DFT results

tetragonal HfFeGe in #129 / r²SCAN + spin-orbit coupling / spin contribution to the magnetization: 0.62 T
orthorhombic Gd(CN2)F in #63 / DFT-r2SCAN / shear modulus: 50 GPa / Young modulus: 126 GPa
Ni3O(OH)4 in P-3m1 / r²SCAN+U+rVV10 / effective mass of holes in the a–b plane: 2.0 m_0
tetragonal Hf3Pd4Bi2Sb2 in #121 / DFT-r2SCAN / electron–LO-phonon coupling constant αe: 0.094 / electron-polaron binding energy Eb: 2.1 meV / electron polaron effective mass: 0.24 m_0 / dimensionless Fröhlich hole–phonon coupling constant: 0.143 / binding energy of the hole polaron: 3.2 meV / m_pol (holes): 0.51 m_0
Cmcm Hf3AlN(001) on P-3m1 CaMg2Sb2(0001) / r²SCAN+rVV10 with HSE06 band edges (remark: this method failed a lab check: a barrier's change between two metals on one substrate) / n-type barrier height: 0.420 eV / p-type barrier height: 0.755 eV
Ti5GaSb2 in I4/mcm, neutral Ga vacancy, 32-atom cell / HISS / density of states within about 0.4 eV of the Fermi energy: 0.564 states/eV per atom
rutile IrO2(110) on a C15 PrMg2(100) substrate / r²SCAN+rVV10 / W_sep: 4.30 J m-2 / shortest interatomic distance across the interface: 1.94 angstrom / contact potential across the interface: 2.98 eV
triclinic SrTeSe2 in #1 / r²SCAN+rVV10 / effective mass of electrons: 0.32 m_0
rhombohedral Cu2NiO2 in #166 / DFT-PBEsol / minimum optical phonon frequency ω_min at the Γ point (imaginary modes negative): 25.48 cm⁻¹
orthorhombic TaRhGe in #62, isolated Ba impurity / DFT-r2SCAN (remark: it replaces Ta; with a chemical potential of -0.65 eV for the replaced atom) / enthalpy of solution from the pure element: 3.56 eV
CaPd10P3 in Fm-3m / DFT-r2SCAN / Im ε_inter at ħω = 3 eV: 10 / Im ε_inter at ħω = 5 eV: 5.6
MnTi4(PO4)6 in R-3 / r²SCAN+U / percentage lattice strain Δa/a at 1% volume dilatation: 0.22 / percentage lattice strain Δc/c at 1% volume dilatation: 0.56